Calculated properties

Formula & Space group & Method & Unit cell volume [Å³] & Number of formula units Z \\
\hline
Ca1 Mg1 Pt2 & #123 & r²SCAN & 72.20 & 1 \\